Computed values

Q: What does r²SCAN+rVV10 give for amorphous Nb2O5-TiO2 (molar ratio 52.7:47.3) (remark: a learned potential made the glass)?
A: The 300 K min. thermal conductivity (Cahill-Pohl) is 0.90 W/(m K), the Cahill-Pohl minimum thermal conductivity at high temperature is 1.0 W/(m K), the speed of sound (longitudinal) is 4.88 km s⁻¹ and the transverse acoustic velocity is 2.72 km s⁻¹.